At the SevenNet-0 (machine-learned potential) level, CuAu-ordered CuGaS2 [P-4m2] shows a conventional cell volume (4 atoms) of 76.39 Å³. According to PBEsol, ordered Hf$_{0.5}$Ti$_{0.5}$O$_2$ [C2/m] has a conventional cell volume of 302.4 Å³ and a number of atoms in the cell of 24. According to r2SCAN, Fe$_2$MnSi [Fm$\bar{3}$m] has a conventional cell volume (Z = 4) of 172.3 Å³. At the LDA level, InAl$_4$Sb$_5$ [Imm2] shows a conventional cell volume of 586.9 Å³ and a number of formula units Z of 2. According to PBEsol, Zr3N4 [I-43d] has a conventional cell volume (Z = 4) of 435.8 Å³. According to SevenNet-l3i5 (machine-learned potential), ScPO$_4$ [I$\bar{4}$] has a conventional cell volume of 264.9 Å³ and a number of formula units Z of 2. According to r2SCAN+rVV10, CsFeP2S7 [C2] has a conventional cell volume of 547.1 Å³ and a number of atoms in the cell of 22. According to r2SCAN, LaWN2 [P4/mmm] has a conventional cell volume of 57.72 Å³ and a number of atoms in the cell of 4. According to LDA, Ge$_2$TiSiO$_8$ [Pmmm] has a conventional cell volume of 110.2 Å³, a number of formula units Z of 1 and a volume per atom of 9.186 Å³. According to PBEsol, Zn$_2$SeTe [R$\bar{3}$m] has a conventional cell volume (hexagonal axes) of 490.7 Å³ and a number of formula units Z of 6. According to PBEsol+D3(BJ), AlAsSnSe [P3m1] (remark: doubtful: it relaxed to a cell whose proportions differ from the given one's by over 8%) has a conventional cell volume of 99.92 Å³ and a number of atoms in the cell of 4. According to r2SCAN, Mn4Rh4Co3IrSi4 [P-43m] has a conventional cell volume (Z = 1) of 199.4 Å³ and a volume per atom of 12.46 Å³. At the HSE06 level, CsClF6 [R-3] shows a conventional cell volume (hexagonal axes) of 437.6 Å³ and a number of formula units Z of 3. At the PBEsol+D3(BJ) level, CaZn$_2$P$_2$ [P$\bar{3}$m1] shows a conventional cell volume (5 atoms) of 88.99 Å³. According to PBEsol, InGa$_2$Ge [P4/mmm] has a conventional cell volume (4 atoms) of 79.67 Å³. At the PBE+D3(BJ) level, W$_2$VS$_4$Se$_2$ [Cm] shows a conventional cell volume (Z = 2) of 321.6 Å³ and a volume per atom of 17.87 Å³.